Computed values

At the r2SCAN+rVV10 level, tetragonal Mn$_3$Ni$_6$Tl (space group I4/mmm, No. 139) shows a magnetic moment of 0.00 μB per formula unit.
At the r2SCAN level, B32 LiZn shows a magnetic moment of 0.00 μB per formula unit.
According to r2SCAN, hexagonal W$_5$PtC$_4$ (space group P-6m2, No. 187) has a magnetic moment of 0.00 μB per formula unit.
At the PBE level, Cs4LiSiO4 (space group P-1) shows a magnetic moment of 0.00 μB per formula unit.
According to r2SCAN+rVV10, BaMg2Ir2 (space group P4/nmm) has a magnetic moment of 0.00 μB per formula unit.
At the r2SCAN level, orthorhombic GdIr$_2$Si (space group Cmcm, No. 63) (remark: the magnetic order is undecided) shows a magnetic moment of 0.00 μB per formula unit.
At the PBE level, monoclinic RbCoPBr (space group Cc, No. 9) (remark: another spin order may be lower) shows a magnetic moment of 1.96 μB per formula unit.
At the r2SCAN+rVV10 level, GdTi3Te6 (space group C2/m) shows a magnetic moment of 0.00 μB per formula unit.
According to r2SCAN+rVV10, tetragonal Ag$_2$HgBr$_4$ (space group I-4, No. 82) has a magnetic moment of 0.00 μB per formula unit.
According to r2SCANh, rhombohedral Cs$_7$(CN)Br$_6$ (space group R3, No. 146) has a magnetic moment of 0.00 μB per formula unit.
According to r2SCAN+U+rVV10, monoclinic LiFeSiO$_4$ (space group Pc, No. 7) has a magnetic moment of 0.00 μB per formula unit.
At the r2SCAN level, tetragonal SmIr$_2$P$_2$ (space group P4/nmm, No. 129) (remark: 4f moments left out) shows a magnetic moment of 0.00 μB per formula unit.
According to r2SCAN, Pb15Zr16VO48 (space group P1) (remark: the magnetic order is undecided) has a magnetic moment of 3.00 μB per formula unit.
At the r2SCAN level, rhombohedral Ti$_2$Co$_3$Zn$_2$ (space group R-3m, No. 166) shows a magnetic moment of 0.00 μB per formula unit.
At the r2SCAN+U level, Co10Ge3O16 (space group R-3m) shows a magnetic moment of 12.00 μB per formula unit.
At the PBE level, orthorhombic Ca$_2$CuO$_3$ (space group Immm, No. 71) shows a magnetic moment of 0.00 μB per formula unit.
At the r2SCAN level, Co3ZnGa3 (space group Pmmm) shows a magnetic moment of 0.00 μB per formula unit.
According to r2SCAN+U, rhombohedral NaNiFeF$_6$ (space group R3, No. 146) has a magnetic moment of 3.00 μB per formula unit.
At the vdW-DF2 level, rhombohedral CuSbF$_6$ (space group R-3, No. 148) shows a magnetic moment of 0.11 μB per formula unit.
At the r2SCAN level, trigonal Ta$_3$Mn$_3$C (space group P-31m, No. 162) shows a magnetic moment of 0.00 μB per formula unit.
At the r2SCAN level, orthorhombic YCo$_2$Zn$_3$ (space group Imma, No. 74) shows a magnetic moment of 2.47 μB per formula unit.
According to PBE, orthorhombic K$_2$PbO$_3$ (space group Cmc2$_1$, No. 36) has a magnetic moment of 0.00 μB per formula unit.
At the r2SCAN level, trigonal WTi$_2$S$_6$ (space group P-31m, No. 162) (remark: another spin order may be lower) shows a magnetic moment of 1.74 μB per formula unit.
According to r2SCAN+rVV10, B1 SrS has a magnetic moment of 0.00 μB per formula unit.